Within DFT (r2SCAN), Cu2O3Zn (No. 59) is found to have an energy above hull of 65 meV/atom, a cohesive energy of 3.96 eV/atom and a density of 6.50 g/cm³. Mg2ZnTeO6 (R3) was studied in DFT (r2SCAN), where its energy above hull equals 25 meV/atom, its cohesive energy equals 4.45 eV/atom, its density equals 5.25 g/cm³ and its formation energy with spin-orbit coupling equals -2.022 eV/atom. Within r²SCAN+rVV10, AgCl6ReTl (No. 163) is found to have an energy above hull of 65 meV/atom, a cohesive energy of 3.30 eV/atom, a density of 4.66 g/cm³ and a formation energy with spin-orbit coupling of -0.899 eV/atom. Within r²SCAN+U, LiLuMnO3 (Cmcm) is found to have an energy above hull of 336 meV/atom and a density of 5.46 g/cm³.